- C32H16Cl2GeN8 (space group P-1): r2SCAN+rVV10 shifted to the HSE06 gap refractive index at long wavelengths 2.51, electronic permittivity 6.29, birefringence at long wavelengths 1.262, birefringence at 589 nm 1.422, onset of direct absorption at 1 per μm 1.33 eV
- Ge8Te7Se (space group No. 160), holes: r2SCAN with spin–orbit coupling (remark: The undoped crystal's own electrons and holes change the coefficient by 10 μV/K or more up to 10¹⁸ per cm³ at 600 K and up to 10¹⁹ at 900 K, and the second set's often at heavier doping and lower temperature too. Those values hang on the gap, and on giving electrons and holes the same relaxation time. r2SCAN usually makes a gap too narrow. HSE06 gives these bands a gap of 0.52 eV) Seebeck coefficient at 300 K (doping 1e+18 per cm³) 487 μV/K, Seebeck coefficient at 300 K (doping 1e+19 per cm³) 292 μV/K, Seebeck coefficient at 300 K (doping 1e+20 per cm³) 126 μV/K, Seebeck coefficient at 300 K (doping 1e+21 per cm³) 30 μV/K
- GdSi (gadolinium monosilicide) (space group No. 62): AM05 formation energy -0.9 eV per atom
- Ga8P3As4Sb (space group No. 6): LAK (remark: doubtful: it includes the strain energy of another functional's geometry) formation energy -0.5 eV per atom
- PdRhCa (space group No. 74): r²SCAN volume 18 Å³ per atom
- CuDyCaSe3 (space group No. 63): r2SCAN shifted to the HSE06 gap refractive index at 589 nm (along a) 2.89, refractive index at 589 nm (along b) 2.82, refractive index at 589 nm (along c) 2.86
- GaZnAg (space group No. 12): r²SCAN reflectance (450 nm) 71 %, reflectance (550 nm) 74 %, reflectance (633 nm) 75 %, reflectance (650 nm) 75 %
- Ni2Co2GeSi (space group No. 99), constrained to the Pd2Ni2GeSi lattice: r²SCAN mean distance to the nearest neighbour 2.322 Å, mean distance from the Co site to its 13 nearest neighbours 2.794 Å